DFT results

formula & symmetry & theory & result \\
\hline
Sc$_{2}$Ni$_{15}$Cu$_{2}$ & R-3m, rhombohedral & r2SCAN & unit cell volume (hexagonal axes) 676.0 Å³; number of formula units Z 3 \\
weberite-type La$_{3}$NbO$_{7}$ & Pnma, orthorhombic & MACE-MPA-0+D3(BJ) (machine-learned potential) & cell volume V (44 atoms) 663.2 Å³ \\
Ti$_{5}$Si$_{3}$ & P6$_{3}$/mcm, hexagonal & r2SCAN & conventional cell volume (Z = 2) 245.3 Å³; volume per atom 15.33 Å³ \\
TiAl3 & P4/mmm & PBEsol & volume of the unit cell (Z = 1) 64.46 Å³; volume per atom 16.12 Å³ \\
Ga$_{4}$Al$_{2}$PSb$_{5}$ & P3m1, trigonal & PBEsol & volume of the conventional unit cell (Z = 1) 326.6 Å³ \\
Ba$_{2}$ZnO$_{2}$Cl$_{2}$ & C2/m, monoclinic & r2SCAN & unit cell volume 325.4 Å³; number of formula units Z 2; volume per atom 23.24 Å³ \\
AgZn$_{2}$Ga & R3m, rhombohedral & HSE06 & unit cell volume (hexagonal axes) 197.9 Å³; number of atoms in the cell 12 \\
MgAlCH & P4/mmm, tetragonal & PBE+D3 & volume of the unit cell 39.28 Å³; number of atoms in the cell 4; volume per atom 9.821 Å³ \\
TiCu$_{2}$Ir & Fm-3m, cubic & r2SCAN & unit-cell volume 211.2 Å³; number of atoms in the cell 16; volume per atom 13.20 Å³ \\
Cs2CdZn2O4 & C2/m & r2SCAN & cell volume 314.1 Å³; number of formula units Z 2 \\
Zr2TaNb2Al15 & I4/mmm & r2SCAN & unit cell volume (80 atoms) 1311 Å³ \\
Cs$_{2}$NaTbCl$_{6}$ & Fm-3m, cubic & HSE06 & cell volume V 1284 Å³; number of atoms in the cell 40 \\